| crystal | space group | functional | result | experiment |
|---|---|---|---|---|
| BaPd$_6$Al$_{12}$ | R$\bar{3}$m, rhombohedral | r2SCAN | convex hull distance ΔE$_{hull}$ 59 meV atom⁻¹; cohesive energy E$_c$ 4.31 eV/atom; Fermi-level density of states 0.25 per eV per atom; bare linear specific-heat coefficient γ$_b$ 11.0 mJ/(mol K²); calculated density 5.52 g/cm³ | - |
| La6CoIrPt2 | R3 | r2SCAN | convex hull distance ΔE$_{hull}$ 100 meV atom⁻¹; cohesive energy E$_c$ 5.33 eV/atom; Fermi-level density of states 0.69 per eV per atom; bare linear specific-heat coefficient γ$_b$ 16.3 mJ/(mol K²); calculated density 8.03 g/cm³; E$_{form}$ (SOC) -0.629 eV/atom | - |
| Sr$_3$Ni$_2$Sb$_4$ | C2/m, monoclinic | r²SCAN+rVV10 | convex hull distance ΔE$_{hull}$ 90 meV atom⁻¹; cohesive energy E$_c$ 3.74 eV/atom; Fermi-level density of states 0.28 per eV per atom; bare linear specific-heat coefficient γ$_b$ 5.94 mJ/(mol K²); calculated density 5.88 g/cm³; E$_{form}$ (SOC) -0.759 eV/atom | - |
| SnGeP$_2$ | Ima2, orthorhombic | r2SCAN | convex hull distance ΔE$_{hull}$ 99 meV atom⁻¹; cohesive energy E$_c$ 3.42 eV/atom; Fermi-level density of states 0.24 per eV per atom; bare linear specific-heat coefficient γ$_b$ 2.28 mJ/(mol K²); calculated density 5.21 g/cm³; E$_{form}$ (SOC) 0.063 eV/atom | - |
| BaCaZn2Si2 | P-3m1 | r2SCAN | convex hull distance ΔE$_{hull}$ 1 meV atom⁻¹; cohesive energy E$_c$ 3.23 eV/atom; Fermi-level density of states 0.19 per eV per atom; bare linear specific-heat coefficient γ$_b$ 2.76 mJ/(mol K²); calculated density 4.25 g/cm³ | - |
| Mg$_3$TaRh$_4$ | Pmmm, orthorhombic | r2SCAN | convex hull distance ΔE$_{hull}$ 30 meV atom⁻¹; cohesive energy E$_c$ 4.99 eV/atom; Fermi-level density of states 0.34 per eV per atom; bare linear specific-heat coefficient γ$_b$ 6.32 mJ/(mol K²); calculated density 9.14 g/cm³; E$_{form}$ (SOC) -0.628 eV/atom | - |
| Fe$_3$Al$_2$B$_2$ | Cmmm, orthorhombic | r2SCAN | convex hull distance ΔE$_{hull}$ 29 meV atom⁻¹; cohesive energy E$_c$ 5.06 eV/atom; Fermi-level density of states 0.34 per eV per atom; bare linear specific-heat coefficient γ$_b$ 5.60 mJ/(mol K²); calculated density 5.77 g/cm³ | - |
| Ta$_4$Nb$_3$Au$_2$ | C2/m, monoclinic | r2SCAN | convex hull distance ΔE$_{hull}$ 91 meV atom⁻¹; cohesive energy E$_c$ 6.47 eV/atom; Fermi-level density of states 0.84 per eV per atom; bare linear specific-heat coefficient γ$_b$ 17.73 mJ/(mol K²); calculated density 14.47 g/cm³; E$_{form}$ (SOC) -0.050 eV/atom | - |
| BaPdCuSb$_2$ | P4/nmm, tetragonal | r2SCAN | convex hull distance ΔE$_{hull}$ 10 meV atom⁻¹; cohesive energy E$_c$ 3.74 eV/atom; Fermi-level density of states 0.38 per eV per atom; bare linear specific-heat coefficient γ$_b$ 4.50 mJ/(mol K²); calculated density 7.57 g/cm³; E$_{form}$ (SOC) -0.713 eV/atom | - |
| HfZrPd$_2$ | P4/mmm, tetragonal | r2SCAN | convex hull distance ΔE$_{hull}$ 97 meV atom⁻¹; cohesive energy E$_c$ 5.65 eV/atom; Fermi-level density of states 0.95 per eV per atom; bare linear specific-heat coefficient γ$_b$ 8.96 mJ/(mol K²); calculated density 10.91 g/cm³; E$_{form}$ (SOC) -0.586 eV/atom | - |
| L21 Ni$_2$FeGa | - | r2SCAN | convex hull distance ΔE$_{hull}$ 29 meV atom⁻¹; cohesive energy E$_c$ 4.44 eV/atom; Fermi-level density of states 0.92 per eV per atom; bare linear specific-heat coefficient γ$_b$ 8.72 mJ/(mol K²); calculated density 8.68 g/cm³ | - |
| K$_3$LiCd$_2$F$_9$ | P$\bar{3}$m1, trigonal | r2SCAN | convex hull distance ΔE$_{hull}$ 19 meV atom⁻¹; cohesive energy E$_c$ 3.56 eV/atom; Fermi-level density of states 0.18 per eV per atom; bare linear specific-heat coefficient γ$_b$ 6.3 mJ/(mol K²); calculated density 3.87 g/cm³ | - |
| Cs$_2$KThAt$_6$ | P4/mmm, tetragonal | r²SCAN+rVV10 | convex hull distance ΔE$_{hull}$ 170 meV atom⁻¹; Fermi-level density of states 0.55 per eV per atom; bare linear specific-heat coefficient γ$_b$ 12.9 mJ/(mol K²); calculated density 5.41 g/cm³; E$_{form}$ (SOC) -1.108 eV/atom | - |
| La$_2$Rh$_2$H$_5$ | Imma, orthorhombic | r2SCAN | convex hull distance ΔE$_{hull}$ 27 meV atom⁻¹; cohesive energy E$_c$ 4.01 eV/atom; Fermi-level density of states 0.34 per eV per atom; bare linear specific-heat coefficient γ$_b$ 7.20 mJ/(mol K²); calculated density 7.58 g/cm³ | - |
| Ag$_3$Ga | Imm2, orthorhombic | r2SCAN | convex hull distance ΔE$_{hull}$ 23 meV atom⁻¹; cohesive energy E$_c$ 2.85 eV/atom; Fermi-level density of states 0.26 per eV per atom; bare linear specific-heat coefficient γ$_b$ 2.44 mJ/(mol K²); calculated density 9.65 g/cm³ | - |
| RhZnSn | P4/nmm, tetragonal | r2SCAN | convex hull distance ΔE$_{hull}$ 78 meV atom⁻¹; cohesive energy E$_c$ 3.74 eV/atom; Fermi-level density of states 0.40 per eV per atom; bare linear specific-heat coefficient γ$_b$ 2.85 mJ/(mol K²); calculated density 9.46 g/cm³; E$_{form}$ (SOC) -0.343 eV/atom | - |
| PuNiAsN | P4/nmm, tetragonal | r2SCAN | convex hull distance ΔE$_{hull}$ 0.0 meV atom⁻¹; cohesive energy E$_c$ 4.91 eV/atom; Fermi-level density of states 0.62 per eV per atom; bare linear specific-heat coefficient γ$_b$ 5.80 mJ/(mol K²); calculated density 10.58 g/cm³; E$_{form}$ (SOC) -1.038 eV/atom | - |
| ScHf$_2$Al$_3$ | Imma, orthorhombic | r2SCAN | convex hull distance ΔE$_{hull}$ 71 meV atom⁻¹; cohesive energy E$_c$ 4.99 eV/atom; Fermi-level density of states 0.69 per eV per atom; bare linear specific-heat coefficient γ$_b$ 9.72 mJ/(mol K²); calculated density 7.11 g/cm³; E$_{form}$ (SOC) -0.404 eV/atom | - |
| Ti$_3$BiN | Cmcm, orthorhombic | r2SCAN | convex hull distance ΔE$_{hull}$ 51 meV atom⁻¹; cohesive energy E$_c$ 5.15 eV/atom; Fermi-level density of states 0.72 per eV per atom; bare linear specific-heat coefficient γ$_b$ 8.50 mJ/(mol K²); calculated density 7.60 g/cm³; E$_{form}$ (SOC) -0.903 eV/atom | - |
| MgHfPt4Zn2 | P4/mmm | r2SCAN | convex hull distance ΔE$_{hull}$ 25 meV atom⁻¹; cohesive energy E$_c$ 5.08 eV/atom; Fermi-level density of states 0.28 per eV per atom; bare linear specific-heat coefficient γ$_b$ 5.20 mJ/(mol K²); calculated density 14.86 g/cm³; E$_{form}$ (SOC) -0.830 eV/atom | - |
| CaCu$_2$Ga$_2$ | I4/mmm, tetragonal | r2SCAN | convex hull distance ΔE$_{hull}$ 28 meV atom⁻¹; cohesive energy E$_c$ 3.44 eV/atom; Fermi-level density of states 0.45 per eV per atom; bare linear specific-heat coefficient γ$_b$ 5.30 mJ/(mol K²); calculated density 5.78 g/cm³ | - |
| WPt$_6$Ga | P4/mmm, tetragonal | r2SCAN | convex hull distance ΔE$_{hull}$ 60 meV atom⁻¹; cohesive energy E$_c$ 5.94 eV/atom; Fermi-level density of states 0.58 per eV per atom; bare linear specific-heat coefficient γ$_b$ 10.88 mJ/(mol K²); calculated density 19.47 g/cm³ | - |
| Gd$_2$B$_5$ | P2$_1$/c, monoclinic | r2SCAN | convex hull distance ΔE$_{hull}$ 0.0 meV atom⁻¹; cohesive energy E$_c$ 6.20 eV/atom; Fermi-level density of states 0.16 per eV per atom; bare linear specific-heat coefficient γ$_b$ 2.66 mJ/(mol K²); calculated density 6.84 g/cm³ | density 6.74 g/cm³ (monoclinic) |
| La$_2$Ni$_3$AgGa$_4$ | P$\bar{4}$m2, tetragonal | r2SCAN | convex hull distance ΔE$_{hull}$ 55 meV atom⁻¹; cohesive energy E$_c$ 4.11 eV/atom; Fermi-level density of states 0.73 per eV per atom; bare linear specific-heat coefficient γ$_b$ 17.2 mJ/(mol K²); calculated density 7.65 g/cm³ | - |